{"formula": "La2FeGaO6", "sg": "P21/c", "xc": "r2SCAN+U and HSE06", "static dielectric constant": 29.3}
{"formula": "TbCuS2", "sg": "P21/c", "xc": "r2SCAN", "static dielectric constant": 18.0}
{"formula": "MgLaAuP2", "sg": "P3m1", "xc": "PBEsol", "remark": "doubtful", "static dielectric constant": 24.2}
{"formula": "SrCaZnSbAs", "sg": "Cmc2_1", "xc": "r2SCAN and r2SCAN+rVV10", "static dielectric constant": 16.8}
{"formula": "CaC2", "sg": "I4/mmm", "xc": "r2SCAN", "static dielectric constant": 9.3}
{"formula": "C2H8B2F6LiNO", "sg": "Cmcm", "xc": "r2SCAN and r2SCAN+rVV10", "static dielectric constant": 3.3}